DFT results

Crystal & Symmetry & Method & Theoretical band gap of the free-standing monolayer [eV] \\
\hline
CsKO & R-3m & rev-vdW-DF2 & 0.47 \\